Simulation summary

ordered Mg0.25Hg0.75S in P-43m / r²SCAN+rVV10, averaged at 300 K / mean hole mass 0.93 mₑ
Na3Ni2TaO6 in C2/m / r²SCAN+U+rVV10, without spin-orbit coupling, averaged at 300 K, over all directions / mean hole mass 2.60 mₑ
Au2SiO3 in P2_12_12_1 / r²SCAN, averaged at 300 K, over all directions / mean hole mass 1.38 mₑ